{"compound": "Pd4PtCu3", "space_group": "Immm", "method": "r2SCAN", "CIE L*": 85, "a*": 0.00, "b* coordinate in CIELAB colour space": 6, "metric chroma C*_ab": 6}
{"compound": "Ga2HgSe2", "space_group": "R-3m, #166", "system": "holes in the valence band", "method": "HSE06+SOC", "Seebeck coefficient α for a doping density of 1e+18/cm³ at 600 K [uV/K]": 562, "Seebeck coefficient α for a doping density of 1e+19/cm³ at 600 K [uV/K]": 365, "Seebeck coefficient α for a doping density of 1e+20/cm³ at 600 K [uV/K]": 182, "Seebeck coefficient α for a doping density of 1e+21/cm³ at 600 K [uV/K]": 90}
{"compound": "SnZn2GeAs4", "space_group": "I-4, #82", "system": "temp. 600 K", "method": "r2SCAN", "cubic-to-harmonic force ratio in percent at classical thermal displacements": 24, "percent of heat-carrying phonon scattering due to four-phonon processes": 16, "Wigner coherence term as a percentage of total κ_L": 3}
{"compound": "Ta5CeK2O15", "space_group": "P4/mbm, #127", "method": "r²SCAN+U", "electron band mass [mₑ]": 0.94}
{"compound": "IrRb2O2F4", "space_group": "C2/m, #12", "method": "r²SCAN shifted to the HSE06 gap", "refractive index at 589 nm for light polarized at 47° to b": 1.52, "refractive index at 589 nm for light polarized at 46° to b": 1.82, "index of refraction at 35° to the a-axis for a wavelength of 589 nm": 2.49}
{"compound": "AgLi2SbS4", "space_group": "I-4, #82", "system": "temp. 300 K", "method": "r2SCAN", "lattice thermal conductivity κ_L of an individual 100 nm crystallite along the a axis [W/(m·K)]": 0.93, "intragrain lattice thermal conductivity along b for a grain size of 100 nm [W/(m·K)]": 0.93, "intragrain lattice thermal conductivity along c for a grain size of 100 nm [W/(m·K)]": 0.86}
{"compound": "CrCuSrS3", "space_group": "Cmcm, #63", "system": "temp. 600 K", "method": "r2SCAN", "heat-carrier mean free path (median) [nm]": 8.5, "κ-weighted median phonon speed [km s⁻¹]": 2.7, "median lifetime of the phonons responsible for heat conduction [ps]": 3.1}
{"compound": "GaMg3La4", "space_group": "R-3m, #166", "method": "r2SCAN", "lowest optical phonon frequency at Γ (imaginary shown as negative) [cm-1]": 61.10}